Crystal; Space group; Method; Result
Ni2Pt5Ge; Pbam; r²SCAN; "max. atomic-sphere spin moment m_s 1.07 μB; energy of the most stable non-altermagnetic spin configuration with respect to the most stable altermagnetic one -45 meV per magnetic atom"
Pb2TiVO6; #107; r2SCAN+U; max. atomic-sphere spin moment m_s 0.71 μB
RbCuPaTe3; #63; r2SCAN+rVV10; max. atomic-sphere spin moment m_s 1.07 μB
Fe4RuAl5; #123; r²SCAN; max. atomic-sphere spin moment m_s 2.24 μB
In2AlMoO6; #146; r2SCAN+U; max. atomic-sphere spin moment m_s 1.75 μB
iron trialuminide; #63; r²SCAN; max. atomic-sphere spin moment m_s 0.95 μB
V5Ge2Si; #140; r²SCAN; "max. atomic-sphere spin moment m_s 0.77 μB; average spin splitting within 1 eV below the valence band maximum 0.013 eV; average spin splitting within 1 eV above the conduction band minimum 0.017 eV; maximum current spin polarization 0.0 %; energy of the most stable non-altermagnetic spin configuration with respect to the most stable altermagnetic one 6.4 meV per magnetic atom"
Mn2Zn3Ga; C2/m; r²SCAN; max. atomic-sphere spin moment m_s 3.79 μB
FeAuSn2; #164; r²SCAN; max. atomic-sphere spin moment m_s 2.64 μB
Ba2Cu3CmO6; P4/mmm; r2SCAN+U; max. atomic-sphere spin moment m_s 6.49 μB
FeNi5Sb; #123; r²SCAN; max. atomic-sphere spin moment m_s 3.21 μB
La2MnIr3Ge4; #115; r²SCAN; max. atomic-sphere spin moment m_s 3.69 μB
Ti2Cr4C3As3; #15; r²SCAN; "max. atomic-sphere spin moment m_s 1.91 μB; energy of the most stable non-altermagnetic spin configuration with respect to the most stable altermagnetic one -132 meV per magnetic atom"
VFe2Al5; #139; r²SCAN; max. atomic-sphere spin moment m_s 2.40 μB
YCoSi; I4/mmm; r²SCAN; "max. atomic-sphere spin moment m_s 0.90 μB; energy of the most stable non-altermagnetic spin configuration with respect to the most stable altermagnetic one -117 meV per magnetic atom"
NiTaO(PO4)2; Pnma; r2SCAN+U; "max. atomic-sphere spin moment m_s 1.81 μB; average spin splitting within 1 eV below the valence band maximum 0.008 eV; average spin splitting within 1 eV above the conduction band minimum 0.00 eV; energy of the most stable non-altermagnetic spin configuration with respect to the most stable altermagnetic one 0.5 meV per magnetic atom"
K2CuF4; I4/mmm; r2SCAN+U; max. atomic-sphere spin moment m_s 0.80 μB